When R-3m Ba3P2O8(01-15) on P4/nbm BaAl2Te4(100) is calculated with r2SCAN+rVV10 with HSE06 band edges, the valence offset (film less substrate) is -2.95 eV and the conduction offset (film less substrate) is 2.10 eV.
We ran r2SCAN on the (100) facet of InEu2 [Pnma, No. 62] (top layer Eu, then Eu) and found that its work function is 2.43 eV.
When R-3 Y6WO12(10-11) deposited on C2/m AlNbO4(110) is calculated with r2SCAN+rVV10, the work of separation is 1.81 J/m², the shortest distance across is 1.86 Å and the interface dipole is -1.23 eV.
When RaPoI [Immm] is calculated with r2SCAN+rVV10, the energy above hull is 42 meV/atom, the cohesive energy is 3.44 eV/atom, the density is 6.53 g/cm³ and the formation energy with spin-orbit coupling is -1.538 eV/atom.